First-principles data

* HP3-silicon(IV) sulfide, bands: hse06, direction: fastest, kelvin: 300, field: 20, length: 50: ensemble Monte Carlo (on r²SCAN's valleys corrected by HSE06) electron drift mobility in the field direction from Monte Carlo simulation 210 cm² V⁻¹ s⁻¹